Simulation summary

When orthorhombic lanthanum scandate is calculated with r2SCAN, the unit cell volume (20 atoms) is 266.2 Å³.
We ran PET-OMAD-S (machine-learned potential) on Zn$_5$Se$_2$Te$_3$ [R3m] and found that its unit-cell volume (hexagonal axes) is 772.2 Å³ and its number of formula units Z is 3.
When TiMn4Mo [F-43m] is calculated with HSE06, the volume of the unit cell is 287.5 Å³ and the number of atoms in the cell is 24.
When the La-Mg-Ru compound La$_2$Mg$_{16}$Ru [R3m] is calculated with r2SCAN, the cell volume V (hexagonal axes) is 1373 Å³ and the number of atoms in the cell is 57.
When Ga$_3$InSb$_2$P$_6$ [P$\bar{4}$m2] is calculated with PBEsol, the unit cell volume is 286.9 Å³ and the number of formula units Z is 1.
We ran HSEsol on HfTa2W8 [C2/m] and found that its conventional cell volume is 356.6 Å³ and its number of atoms in the cell is 22.
We ran PBEsol on B5N2P2As [Imm2] and found that its unit cell volume is 188.7 Å³ and its number of formula units Z is 2.
We ran PBE on Sn2GePb [P3m1] and found that its volume of the unit cell is 139.4 Å³ and its number of atoms in the cell is 4.
We ran LDA on the lead tin selenide Pb$_2$SnSe$_3$ [I4/mmm] and found that its unit cell volume is 331.4 Å³ and its number of atoms in the cell is 12.
We ran HSE06 on SnHgAg$_2$S$_2$Se$_2$ [Fmm2] and found that its cell volume V is 849.9 Å³ and its number of formula units Z is 4.
We ran PET-MAD-S 1.6 (machine-learned potential) on VTi$_2$CN$_2$ [P3m1] and found that its unit cell volume is 56.52 Å³, its number of atoms in the cell is 6 and its volume per atom is 9.420 Å³.
We ran r2SCAN+D3 on tetravanadium heptoxide (V$_4$O$_7$) [P$\bar{1}$] and found that its conventional cell volume is 218.2 Å³ and its number of formula units Z is 2.
When the cobalt platinum nickel silicide CoPt$_2$NiSi$_2$ [R3m] is calculated with r2SCAN, the cell volume V (hexagonal axes) is 256.3 Å³ and the number of formula units Z is 3.
When LiBC [P63/mmc] is calculated with r2SCAN+rVV10, the volume of the conventional unit cell is 45.36 Å³ and the number of formula units Z is 2.
When GaAgP$_2$Se$_4$S$_2$ [C2] is calculated with MACE-MPA-0+D3(BJ) (machine-learned potential), the unit cell volume (Z = 2) is 449.2 Å³.
When the thallium cadmium iodide Tl$_4$CdI$_6$ [P4/mnc] is calculated with PBE, the cell volume V is 893.9 Å³ and the number of atoms in the cell is 22.
We ran vdW-DF-cx on Zn$_5$S$_4$Se [R3m] and found that its unit cell volume (hexagonal axes, 30 atoms) is 602.1 Å³ and its volume per atom is 20.07 Å³.
When the Nb-Ru-Al compound NbRu$_2$Al [Fm$\bar{3}$m] is calculated with HSE06, the cell volume (Z = 4) is 229.8 Å³.
When the Pd-Ag-Au-In compound Pd$_5$AgAu$_3$In [P4/mmm] is calculated with r2SCAN, the cell volume (Z = 2) is 327.4 Å³ and the volume per atom is 16.37 Å³.
We ran PBEsol on the sodium barium oxide Na$_2$BaO [P4/nmm] and found that its unit-cell volume (Z = 2) is 226.2 Å³.
When Ni$_3$PdGeSi [Pmma] is calculated with MACE-MPA-0 (machine-learned potential), the unit cell volume (12 atoms) is 150.6 Å³ and the volume per atom is 12.55 Å³.
When Pb23CrSn8Te32 [Cm] is calculated with r2SCAN+rVV10, the unit cell volume (Z = 2) is 4271 Å³.
When the lithium copper titanium sulfide LiCu$_3$TiS$_4$ [P$\bar{4}$3m] is calculated with PBEsol, the unit-cell volume is 159.1 Å³, the number of formula units Z is 1 and the volume per atom is 17.68 Å³.
We ran LDA on the Ba-Pt-Cu compound Ba$_2$PtCu [P2$_1$/m] and found that its conventional cell volume is 223.2 Å³ and its number of atoms in the cell is 8.